First-principles data

| formula | space group | method | result |
|---|---|---|---|
| Cd<sub>3</sub>Hg<sub>2</sub>S<sub>2</sub>Te<sub>3</sub> | #44 | DFT-HSE06 | cell volume V (20 atoms) 623.7 Å³ |
| C<sub>3</sub>Ta<sub>2</sub>Zr | #12 | PET-OMAD-S (machine-learned potential) | cell volume V (Z = 2) 137.3 Å³; volume per atom 11.44 Å³ |
| CoRu<sub>2</sub>Sn | #131 | SevenNet-l3i5 (machine-learned potential) | cell volume V 236.1 Å³; number of atoms in the cell 16 |
| InCr3V2S8 | Cm | DFT-r2SCAN | cell volume V (28 atoms) 515.8 Å³; volume per atom 18.42 Å³ |
| thallium(I) telluride | #15 | MS2 | cell volume V 4244 Å³; number of formula units Z 44; volume per atom 32.15 Å³ |
| Al<sub>2</sub>AsInP<sub>2</sub> | #44 | DFT-r2SCAN | cell volume V 275.1 Å³; number of formula units Z 2 |
| GaNi<sub>2</sub>SbZr<sub>2</sub> | #122 | DFT-HSE06 | cell volume V 428.7 Å³; number of formula units Z 4 |
| C<sub>5</sub>GeSi<sub>4</sub>Sn<sub>2</sub> | #8 | DFT-PBEsol | cell volume V 325.4 Å³; number of formula units Z 2; volume per atom 13.56 Å³ |
| Ga<sub>4</sub>HfTi<sub>2</sub> | #71 | r2SCAN+SOC | cell volume V 229.3 Å³; number of formula units Z 2 |
| Na<sub>4</sub>O<sub>4</sub>V | #82 | DFT-PBEsol | cell volume V (18 atoms) 318.9 Å³; volume per atom 17.72 Å³ |
| Ba2Rh3 | P-3m1 | DFT-PBEsol | cell volume V 154.3 Å³; number of formula units Z 1 |
| C<sub>2</sub>HfMoV | #160 | PET-OMAD-S (machine-learned potential) | cell volume V (hexagonal axes, Z = 3) 176.6 Å³; volume per atom 11.78 Å³ |
| AsC<sub>2</sub>In<sub>3</sub>Zr<sub>6</sub> | #8 | DFT-PBEsol | cell volume V 462.5 Å³; number of atoms in the cell 24 |
| TiNiGe | P-62m | PET-OMat-S (machine-learned potential) | cell volume V (9 atoms) 125.8 Å³ |
| SeSn<sub>2</sub>Te<sub>5</sub>Zr | #156 | rev-vdW-DF2 | cell volume V 273.3 Å³; number of formula units Z 1 |
| PtCuO4 | I41md | PET-OMat-S (machine-learned potential) | cell volume V (24 atoms) 254.8 Å³ |